ZrTi3Ta2Ge4 (Amm2) by PET-OMat-S (machine-learned potential) -> conventional cell volume 337.9 Å³, number of atoms in the cell 20, volume per atom 16.89 Å³